Computed values

Crystal; Space group; System; Functional; Result
K2PdSe2; Immm; (011) surface, ending in K over Se; r²SCAN+rVV10; outer atoms move out from slab middle (K) -0.13 Å
La3MnAlS7; P63; (10-10) surface, ending in half a plane of Mn over S; DFT (r2SCAN); outer atoms move out from slab middle (Mn) -0.44 Å